Computed values

DFT-r2SCAN gives Pt6Ba2SiB [R-3m] a real part ε_1 of the complex permittivity for 633 nm light of 3.5 and an imaginary permittivity ε″ at 633 nm of 15.
HSE06 with spin–orbit coupling gives electrons in Zn4TeSe2S [I-42m] an absolute Seebeck coefficient S(T = 900 K) at doping level N = 1e+18 cm⁻³ of -395 μV/K, an absolute Seebeck coefficient S(T = 900 K) at doping level N = 1e+19 cm⁻³ of -206 μV/K and an absolute Seebeck coefficient S(T = 900 K) at doping level N = 1e+20 cm⁻³ of -71 μV/K.
DFT-r2SCAN predicts that Ag6MoF12 [R-3] has a volume of 15.7 Å³ per atom.
DFT-r2SCAN gives Ag2IrMg8 [C2/m] a lightness (L*) of 85, an a* value of -3, a colour coordinate b* of -1 and a C*_ab of 4.
DFT-r2SCAN gives Ba3Si6O9N4 [P3] (evaluated at temperature T = 600 K) a third- to second-order force ratio F_3/F_2 in percent at classical thermal displacements of 19, a four-phonon scattering as a percentage of all scattering of heat-carrying phonons of 12 and a wave-like tunneling share of κ_L in percent of 28.
r2SCAN+rVV10 predicts that WSSe on Mo0.75W0.25Te2 has a binding energy per unit area of 17.46 meV/Å^2, an interfacial distance of 3.746 angstrom and an interface dipole (ID) of 0.011 eV.
r2SCAN+rVV10 with HSE06 band edges predicts that erbium-site zirconium (ZrEr) in CdErCsTe3 [Cmcm] has a full width at half maximum of the emission band at 300 K for hole capture at charge 0 of 0.28 eV.
r2SCAN+rVV10 predicts that C4H10Cl2FeN2 [C2/c] has a bulk modulus K of 23 GPa.
DFT-r2SCAN gives Sr2AgAs2O8 [C2/m] an electron occupation of the 2p subshell per oxygen atom of 5.0 and an occupied O 2p band center relative to the valence band maximum of -2.93 eV.
DFT-r2SCAN predicts that MgGe2S2 [P-3m1] has a shear modulus G of 39 GPa and a Young's modulus E of 98 GPa.
DFT-r2SCAN predicts that GaPd3Ba [Cm] has a maximum ρλ over the transport axes of 27.2 ×10⁻¹⁶ Ω m².
DFT-PBEsol gives IrCuLa2As2O2 [P-4m2] a formation enthalpy of -1.82 eV per atom.
r2SCAN+rVV10 gives the α-W (110)/cubic GaP (110) interface a minimum interfacial distance of 2.38 angstrom and a dipole-induced potential shift at the interface of 0.62 eV.
r2SCAN+U predicts that NpGa2TlBr6 [P21/c] has an E_hull of 106 meV atom⁻¹ and a volumetric mass density of 5.00 g/cm3.
DFT-r2SCAN predicts that Ru5VNb2B2 [P4/mbm] has an unscreened free-electron (Drude) plasma energy of 2.88 eV, a lowest unscreened intraband plasma energy over electric-field directions of 1.44 eV, a position of the lowest plasmon resonance of 14.92 eV, a solar absorptance of an opaque sample of 42 %, a VLT (10 nm film) of 9 % and a hyperbolic bandwidth of 0.28 eV.
r2SCAN with HSE06 band edges gives Cl on O's site in RbSn2(PO4)3 [R-3] (site 18f at 0.09 0.86 0.7, in the growth that favours it most) a ΔH_f (E_F = E_VBM + E_g/2) of 1.42 eV.
HSE06 with spin–orbit coupling gives PbSnTe2 [P4/mmm] an undoped electrical conductivity over relaxation time along the a axis at 300 K of 1.5 ×10¹⁸ per Ω m s, an undoped electrical conductivity over relaxation time along the a axis at 600 K of 4.5 ×10¹⁸ per Ω m s, an undoped electrical conductivity over relaxation time along the a axis at 900 K of 7.9 ×10¹⁸ per Ω m s, a relaxation-time-normalized electrical conductivity of the undoped crystal parallel to the c axis at 300 K of 1.4 ×10¹⁸ per Ω m s, a relaxation-time-normalized electrical conductivity of the undoped crystal parallel to the c axis at 600 K of 4.5 ×10¹⁸ per Ω m s and a relaxation-time-normalized electrical conductivity of the undoped crystal parallel to the c axis at 900 K of 7.8 ×10¹⁸ per Ω m s.
DFT-r2SCAN predicts that PtCu2Zn [P4/mmm] has a minimum Cu–Cu interatomic distance of 2.61 angstrom and a d_NN(Pt–Zn) of 2.61 angstrom.
r2SCAN+U gives VTiMg14O16 [Pmmm] a pressure coefficient of the band gap dE_g/dP of 37.6 meV/GPa, a computed volumetric deformation potential of the energy gap of -6.29 eV, a d(log moment)/d(log volume) of 0.14 and a B of 167 GPa.
DFT-HSE06 predicts that a gold interstitial (Au(i)) in a-Si33.33O66.67 (remark: this method missed its lab check; a learned potential made the glass; HSE06 spreads holes too much in silica) has a standard deviation over sites of the vertical charge transition level above the VBM, charge +2 to +1 of 0.45 eV, a standard deviation over sites of the vertical charge transition level above the VBM, charge +1 to 0 of 0.66 eV, a standard deviation over sites of the vertical charge transition level above the VBM, charge 0 to +1 of 0.38 eV, a standard deviation over sites of the vertical charge transition level above the VBM, charge 0 to -1 of 0.16 eV and a standard deviation over sites of the vertical charge transition level above the VBM, charge -1 to 0 of 0.78 eV.
DFT-r2SCAN gives BiMgO5P [P21/c] a mean atoms-in-molecules (AIM) charge on Bi of 2.00 e, a mean atoms-in-molecules (AIM) charge on Mg of 1.78 e, a mean atoms-in-molecules (AIM) charge on P of 3.88 e and a mean atoms-in-molecules (AIM) charge on O of -1.53 e.
r2SCAN+rVV10 predicts that TcPbCl6 [C2/m] has a volume of 28.2 Å³ per atom.
DFT-r2SCAN predicts that Ga5W2 [P4/mbm] has a reflectivity (450 nm) of 48 %, a reflectivity (550 nm) of 56 %, a reflectivity (633 nm) of 56 % and a reflectivity (650 nm) of 56 %.
DFT-HSE06 predicts that SrMn2P2 [P-3m1] (remark: doubtful: it relaxed to a cell whose proportions differ from the given one's by over 8%) has a volume of 22.6 Å³ per atom.